DFT results

compound & space group & case & theory & result \\
\hline
tetragonal MgWH4 & I41/amd & element: H & PET-MAD, harmonic, on a structure that the potential relaxed and DFT didn't & ratio of the lowest phonon gap's upper edge to its lower (1 if there is no gap) by a learned potential 2.42; zero-point energy by a learned potential 160.8 meV per atom; vibrational entropy at 298 K by a learned potential 68.4 J/(mol K); mean frequency of H's vibrations by a learned potential 1206 cm⁻¹; mean force constant of H by a learned potential 89 N/m; root-mean-square displacement of H along one axis at 0 K by a learned potential 0.1216 Å \\
BaGeWN$_{4}$ & I$\bar{4}$, #82 & - & PET-MAD, harmonic (on a structure that the potential relaxed and DFT didn't) & ratio of the lowest phonon gap's upper edge to its lower (1 if there is no gap) by a learned potential 1.05; zero-point energy by a learned potential 71.4 meV per atom; vibrational entropy at 298 K by a learned potential 163.1 J/(mol K); harmonic heat capacity at 298 K by a learned potential 128.8 J/(mol K) \\